First-principles data

According to r2SCAN+rVV10, C14H16F2N2O3 [P-1, no. 2] has an electron occupation of the 2p subshell per carbon atom of 2.6, a mean energy of the filled carbon 2p states measured from the valence band edge of -6.07 eV, an electron occupation of the 1s subshell per hydrogen atom of 0.7, a mean energy of the filled hydrogen 1s states measured from the valence band edge of -6.05 eV, an electron occupation of the 2p subshell per oxygen atom of 4.5 and a mean energy of the filled oxygen 2p states measured from the valence band edge of -4.58 eV. According to r²SCAN, GaZr4N2 [Cmcm, no. 63] has a superconducting gap parameter Δ of 0.015 meV, a λL of 70 nm, a coherence length ξ of 4500 nm, a phonon-enhanced Sommerfeld coefficient of 7.2 mJ/(K² mol of formula units), a total density of states at EF (spin up + spin down) of 0.33 per eV per atom and a plasma frequency ωp of 3.3 eV.